First-principles data

At the r2SCAN+SOC level, K₂NaVF₆ in R3̄m shows a spin magnetization of 0.16 T.

At the r2SCAN+SOC level, CaY2Ni9 in R3m shows a spin magnetization of 0.15 T.

According to r2SCAN+SOC, MnNi4Pd in F-43m has a spin magnetization of 1.07 T.

According to r2SCAN+SOC, CrWMoO₆ in P3̄1c has a spin magnetization of 0.70 T.

At the r2SCAN+SOC level, HfFeGa in Amm2 shows a spin magnetization of 0.16 T.

At the r2SCAN+SOC level, CeZrMoO₆ in P4₂nm shows a spin magnetization of 0.19 T.

At the r2SCAN+SOC level, Fe₄Ni₁₅Cu in P4/mmm shows a spin magnetization of 1.23 T.

At the r2SCAN+SOC level, Fe2NiPd9 in P4/mmm shows a spin magnetization of 0.74 T.

At the r2SCAN+SOC level, AgMn₂Se₄ in Fd3̄m shows a spin magnetization of 0.52 T.

According to r2SCAN+SOC, ScFeCo₂ in R3̄m has a spin magnetization of 1.04 T.

According to r2SCAN+SOC, Mn₂Co₂NiRhAl₂ in P4̄m2 has a spin magnetization of 1.10 T.

According to r2SCAN+SOC, Hf₅ZrCo₆ in Immm has a spin magnetization of 0.35 T.

At the r2SCAN+SOC level, Mn₃RhPt₄ in Cmmm shows a spin magnetization of 0.46 T.

At the r2SCAN+SOC level, MnNi₄Cu in P2₁/m shows a spin magnetization of 1.09 T.

At the r2SCAN+SOC level, Cs₃CrO₄ in C2 shows a spin magnetization of 0.06 T.

At the r2SCAN+SOC level, CoNi₃Rh₂ in C2/m shows a spin magnetization of 1.00 T.

According to r2SCAN+SOC, YScMgCo in P4mm has a spin magnetization of 0.14 T.

According to r2SCAN+SOC, Ni₅Sb in Cmmm has a spin magnetization of 0.26 T.

At the r2SCAN+SOC level, La₃PN₅ in I4/mcm shows a spin magnetization of 0.09 T.

According to r2SCAN+SOC, MnNi4Pt in Cmmm has a spin magnetization of 1.14 T.

At the r2SCAN+SOC level, AgCr2Te4 in Fd-3m shows a spin magnetization of 0.34 T.

At the r2SCAN+SOC level, CrMnAl₂ in P4mm shows a spin magnetization of 0.16 T.

According to r2SCAN+SOC, Ti₂CoRh in Fm3̄m has a spin magnetization of 0.35 T.

According to r2SCAN+SOC, Fe₇GaN₂ in Fm3̄m has a spin magnetization of 1.86 T.